DFT results

## tetragonal Ti$_{3}$V$_{2}$Zn [P4/mmm]
r²SCAN results
DOS at E$_{F}$: 0.38 per eV per atom

## tetragonal Ba$_{2}$MgAgAu [P4/nmm]
r²SCAN results
DOS at E$_{F}$: 0.67 per eV per atom

## orthorhombic CrCo$_{2}$Ir [Cmcm]
r²SCAN results
DOS at E$_{F}$: 0.58 per eV per atom

## hexagonal Pd$_{6}$Zn$_{2}$P [P$\bar{6}$2m]
r²SCAN results
DOS at E$_{F}$: 0.41 per eV per atom